DFT results

Within r2SCAN and HSE06, Co3VSe2S2 [Cmm2] is found to have an elastic constant (C11) of 64.1 GPa, an elastic constant (C12) of 29.9 GPa, an elastic constant (C13) of 12.8 GPa, an elastic constant (C22) of 94.3 GPa, an elastic constant (C23) of 22.5 GPa and an elastic constant (C33) of 87.6 GPa.
A Li atom occupying a Ca lattice site (LiCa) in CaB4S7 [Pmn2_1] was studied in r2SCAN with HSE06 band edges (remark: further charges may be stable), where its zero phonon line (electron capture at charge 0) equals 3.19 eV, its relaxation energy (electron capture at charge 0) equals 0.38 eV, its mean phonon energy (electron capture at charge 0) equals 51 meV, its classical barrier to nonradiative capture (electron capture at charge 0) equals 5.15 eV, its emission peak if radiative (electron capture at charge 0) equals 2.81 eV and its emission width at 300 K (electron capture at charge 0) equals 0.38 eV.
Within r2SCAN, Sr6Ag2O [P21/c] is found to have an energy above hull of 59 meV/atom, a cohesive energy of 2.88 eV/atom and a density of 4.05 g/cm³.
Within r2SCAN+rVV10, hexagonal Ba4Ta2O9(0001) covered by fcc Cu(111) is found to have a shortest distance across of 3.10 Å and an interface dipole of 1.23 eV.
Hf4ZrC4 [I4/m] was studied in Eliashberg theory (on r2SCAN's linear response, with PBEsol's spin-orbit correction), where its Sommerfeld coefficient γ in r2SCAN, with any correction for spin-orbit coupling equals 5.47 mJ/(mol K²), its superconducting temperature by anisotropic Eliashberg theory in r2SCAN, with any correction for spin-orbit coupling equals 0.0 K, its electron-phonon coupling λ equals 0.27, its superconducting temperature by isotropic Eliashberg theory equals 0.0 K, its product of λ and the phonons' mean square energy in r2SCAN, with any correction for spin-orbit coupling equals 637 meV² and its logarithmic mean energy of the phonons that couple in r2SCAN, with any correction for spin-orbit coupling equals 34.4 meV.
Pd(111)/C-terminated tungsten carbide-type WC(0001) was studied in r2SCAN+rVV10, where its work of separation equals 4.79 J/m², its work of adhesion (at most twice the metal's surface energy) equals 3.78 J/m², its contact angle equals 0 degrees and its spacing equals 1.57 Å.
Within PBEsol, MoMnFeGa [F-43m] (remark: without LO-TO splitting) is found to have a top optical phonon of 294 cm-1.
S on As's site next to S on As's site in zinc-blende GaAs [F-43m] was studied in r2SCAN (remark: the host may rearrange around S_As–S_As(0)), where its metastable transition level above valence band (+1/0) equals 0.47 eV.